Simulation summary

Crystal, Symmetry, System, Method, Remark, Result
Ti5Si4(100) [P41212] covered by LuMg(111) [Pm-3m], -, -, r2SCAN+rVV10, -, ideal work of separation (W_sep) 3.00 J/m^2; minimum interfacial distance 2.61 Å; contact potential difference Φ(LuMg) − Φ(Ti5Si4) -0.870 eV
ordered ZnTe0.75Se0.25, P-43m, -, r2SCAN+rVV10, -, calculated density 5.62 g/cc; signed distance to the hull of all other phases (positive above) 17 meV atom⁻¹; cohesive energy of the solid 2.69 eV/atom
Ni2Fe3, P4/mmm, -, r2SCAN, -, calculated density 8.36 g/cc; signed distance to the hull of all other phases (positive above) 18 meV atom⁻¹; cohesive energy of the solid 4.73 eV/atom; electronic DOS g(EF) 0.67 per eV per atom
ZrYAs, P4/nmm, -, r2SCAN, -, c-axis resistivity–mean free path product 40.73 10⁻¹⁶ Ω m²
Heusler InAu2Zr, -, -, HSE06, -, calculated E_gap 0.00 eV
IrCo8S8, Fm-3m, -, r2SCAN, -, Co 3d electron count per atom (filled states) 7.9; band center ε_3d − EF of occupied Co states -2.13 eV; Ir 5d electron count per atom (filled states) 7.7; band center ε_5d − EF of occupied Ir states -3.71 eV; S 3p electron count per atom (filled states) 4.4; band center ε_3p − EF of occupied S states -5.76 eV
SnNb5, Cmmm, -, r2SCAN, -, L* 79; CIELAB red-green coordinate a* 3; CIE b* 5; CIELAB chroma C* 6
BeKP, P63/mmc, -, PBEsol, -, ΔEf -0.43 eV/atom
PdSe2(001) [Pbca] covered by SrAg5(10-10) [P6/mmm], -, -, r2SCAN+rVV10, -, minimum interfacial distance 2.64 Å; interface dipole -1.63 eV
Pt2Co3Fe3, P21/m, periodic 2/2 multilayer, PET-OMat-S (machine-learned potential), -, ΔEf -0.08 eV/atom
CuHf4Ge4, C2/m, -, r2SCAN, -, small-sphere absorption in water over the 400–700 nm range 13 μm²/μm³; small-sphere absorption in water over the 700–1350 nm range 4.7 μm²/μm³
Cu2GaAlTe4, I-42m, -, r2SCAN + SOC, "The undoped crystal's own electrons and holes change the coefficient by 10 μV/K or more up to 10¹⁸ per cm³ at 600 K and up to 10¹⁹ at 900 K, and the second set's often at heavier doping and lower temperature too. Those values, of which some even have their sign reversed, hang on the gap, and on giving electrons and holes the same relaxation time. r2SCAN usually makes a gap too narrow. HSE06 gives these bands a gap of 0.88 eV", Seebeck coefficient S of the undoped material at room temperature -254 μV/K; Seebeck coefficient S of the undoped material at 600 K -154 μV/K; Seebeck coefficient S of the undoped material at 900 K -110 μV/K